DFT results

CoMoSi4 (cobalt molybdenum silicide) (space group Cmmm, no. 65)
functional: DFT (PBE)
unit cell volume (12 atoms): 156.6 Å³

Ga5Al3N4Sb4 (space group R3m)
functional: SevenNet-0 (machine-learned potential)
unit cell volume (hexagonal axes): 872.6 Å³
number of atoms in the cell: 48